First-principles data

Fe1 Ta2 Zn3 (R-3m), lattice parameters set to Zr<sub>2</sub>FeZn<sub>3</sub> values | PBEsol+DMFT | γ: 44.406 mJ/(mol K²)
V3Mn5Co3Zn (P3m1) | PBEsol+DMFT | γ: 52.22 mJ/(mol K²)
IrRhZnIn (P-43m) | PBEsol+DMFT (remark: doubtful: the k-mesh, or the interpolation on it, may be too coarse) | γ: 3.748 mJ/(mol K²)
N3 Ru1 Ta1 V1 (P3) | PBEsol+DMFT | γ: 6.888 mJ/(mol K²)
Ga3 Nb2 (P-1) | PBEsol+DMFT | γ: 5.230 mJ/(mol K²)
Ni2 Pt1 Si3 (P4/mmm) | PBEsol+DMFT | γ: 3.900 mJ/(mol K²)
Pd1 Ta1 (Pmma) | PBEsol+DMFT | γ: 4.672 mJ/(mol K²)
Co2 Ge3 Si1 (Pn-3m) | PBEsol+DMFT | γ: 4.290 mJ/(mol K²)
Ni1 Se6 Ta2 (C2/m) | PBEsol+DMFT | γ: 4.464 mJ/(mol K²)
Sn1 Ti1 (P6<sub>3</sub>/mmc) | PBEsol+DMFT | γ: 3.374 mJ/(mol K²)
Ge2 Nb1 Sc2 Ti1 (P-4m2) | PBEsol+DMFT | γ: 14.592 mJ/(mol K²)
Nb1 Ta2 (P-3m1) | PBEsol+DMFT | γ: 9.141 mJ/(mol K²)
RhPdZnAl (P4mm), (110) surface, 4.3 Å film | PBEsol+DMFT | γ: 3.008 mJ/(mol K²)
Pd2 Te1 (I4/mmm) | PBEsol+DMFT | γ: 3.228 mJ/(mol K²)
NiCoS2 (P-4m2), +1.5% uniaxial strain along [100], other dimensions held | PBEsol+DMFT | γ: 15.352 mJ/(mol K²)
Al9NiPt5 (R3) | PBEsol+DMFT | γ: 7.05 mJ/(mol K²)
In9 Mo1 Nb2 (Fmmm) | PBEsol+DMFT | γ: 23.40 mJ/(mol K²)
Cr2 Fe1 (Fmmm) | PBEsol+DMFT | γ: 45.87 mJ/(mol K²)
Al1 Fe1 Pt1 Ti1 (I-4m2) | PBEsol+DMFT | γ: 31.356 mJ/(mol K²)
B3 Co2 (P6<sub>3</sub>/mmc) | PBEsol+DMFT | γ: 6.820 mJ/(mol K²)
Al4 Co5 Ge1 (P4/mmm), uniaxially strained by +0.5% along [001] | PBEsol+DMFT | γ: 25.60 mJ/(mol K²)
Co7Pt (P-6m2) | PBEsol+DMFT | γ: 133.28 mJ/(mol K²)
Hf4 Mo1 S8 Te2 (P3m1) | PBEsol+DMFT | γ: 8.36 mJ/(mol K²)
Ir5 Rh1 (P4/mmm) | PBEsol+DMFT | γ: 13.602 mJ/(mol K²)